DFT results

When AcFeIrO6 (space group P312) is calculated with r2SCAN+U, the separation of the two highest valence bands in the VBM spin channel is 0.00 eV. We ran r2SCAN+U on Na4Ni7(PO4)6 (space group Cm) and found that its separation of the two highest valence bands in the VBM spin channel is 0.00 eV. When Ba2 Cr1 S6 Ta1 (space group Fm-3m) is calculated with r2SCAN meta-GGA, the separation of the two highest valence bands in the VBM spin channel is 0.00 eV. We ran r2SCAN+U on Cr2 Mn3 O24 P6 Ti1 (space group P1) and found that its separation of the two highest valence bands in the VBM spin channel is 0.06 eV and its energy separation between the spin-up and spin-down valence-band maxima is 1.58 eV. We ran r2SCAN+U+rVV10 on As4 Co1 F18 (space group P21/c) and found that its separation of the two highest valence bands in the VBM spin channel is 0.00 eV and its energy separation between the spin-up and spin-down valence-band maxima is 0.45 eV. When Ag1 Cl6 Na1 Ru1 (space group P-31c) is calculated with r2SCAN meta-GGA, the separation of the two highest valence bands in the VBM spin channel is 0.38 eV. When Zn2Fe3VO8 (space group C2/m) is calculated with r2SCAN+U, the separation of the two highest valence bands in the VBM spin channel is 0.09 eV. We ran r2SCAN+U on C1 K3 Ni1 O7 P1 (space group Pmmn) and found that its separation of the two highest valence bands in the VBM spin channel is 0.00 eV. When Fe1 Ga2 S3 Se1 (space group P1) is calculated with r2SCAN meta-GGA, the separation of the two highest valence bands in the VBM spin channel is 0.94 eV. When Br5 Fe1 K1 Sr1 (space group C2/c) is calculated with r2SCAN+U+rVV10, the separation of the two highest valence bands in the VBM spin channel is 0.00 eV. When Co1 Hg1 O8 Pu2 (space group Cmmm) is calculated with r2SCAN+U, the separation of the two highest valence bands in the VBM spin channel is 0.16 eV. We ran r2SCAN meta-GGA on CuPdF4 (space group Pc) and found that its separation of the two highest valence bands in the VBM spin channel is 0.32 eV. When Cs2TaI4Cl2 (space group C2/m) is calculated with r2SCAN+rVV10, the separation of the two highest valence bands in the VBM spin channel is 1.19 eV. When Ba1 Cs1 F6 V1 (space group Imma) is calculated with r2SCAN+U, the separation of the two highest valence bands in the VBM spin channel is 0.01 eV. When In4 Mg1 Mn1 S8 (space group R3m) is calculated with r2SCAN meta-GGA, the separation of the two highest valence bands in the VBM spin channel is 0.35 eV. When Na2Co(SeO4)2·2H2O (space group P-1) is calculated with r2SCAN+U, the separation of the two highest valence bands in the VBM spin channel is 0.09 eV. When Br8 Pa1 Pb1 Tl2 (space group P2/m) is calculated with r2SCAN+rVV10, the separation of the two highest valence bands in the VBM spin channel is 1.16 eV and the energy separation between the spin-up and spin-down valence-band maxima is 1.17 eV. When Mg2FeSbO6 (space group P21/m) is calculated with r2SCAN+U, the separation of the two highest valence bands in the VBM spin channel is 0.00 eV. When Li2AgCrF8 (space group Cmmm) is calculated with r2SCAN+U, the separation of the two highest valence bands in the VBM spin channel is 0.42 eV. When LiAuCm4O8 (space group Cmmm) is calculated with r2SCAN meta-GGA, the separation of the two highest valence bands in the VBM spin channel is 0.39 eV. We ran r2SCAN+rVV10 on Br6 Hg1 Np1 Rb2 (space group R-3) and found that its separation of the two highest valence bands in the VBM spin channel is 0.06 eV. We ran r2SCAN+rVV10 on Au1 Fr1 Te3 U1 (space group Cmcm) and found that its separation of the two highest valence bands in the VBM spin channel is 0.00 eV. We ran r2SCAN+rVV10 on K2 Na1 Se4 U1 (space group P2/m) and found that its separation of the two highest valence bands in the VBM spin channel is 0.06 eV. When Gd1 S1 Se1 Tl1 (space group R3m) is calculated with r2SCAN+rVV10, the separation of the two highest valence bands in the VBM spin channel is 0.90 eV. When Ag2FeSnS4 (space group I-42m) is calculated with r2SCAN meta-GGA, the separation of the two highest valence bands in the VBM spin channel is 0.59 eV. When Li1 Mo1 O6 Y2 (space group P21/c) is calculated with r2SCAN+U, the separation of the two highest valence bands in the VBM spin channel is 0.00 eV. When O6 Ru1 Sb1 Zn1 (space group P42nm) is calculated with r2SCAN meta-GGA, the separation of the two highest valence bands in the VBM spin channel is 0.01 eV. When GdAgS2 (space group P41212) is calculated with r2SCAN meta-GGA, the separation of the two highest valence bands in the VBM spin channel is 0.00 eV. When YU2O6 (space group Imm2) is calculated with r2SCAN+U, the separation of the two highest valence bands in the VBM spin channel is 0.08 eV. When Co3 Cs2 S4 (space group Ibam) is calculated with r2SCAN meta-GGA, the separation of the two highest valence bands in the VBM spin channel is 0.07 eV. We ran r2SCAN+U on F1 Mn1 O1 (space group C2/m) and found that its separation of the two highest valence bands in the VBM spin channel is 0.08 eV. We ran r2SCAN meta-GGA on Ba1 Cr2 S4 (space group Pmmn) and found that its separation of the two highest valence bands in the VBM spin channel is 0.00 eV.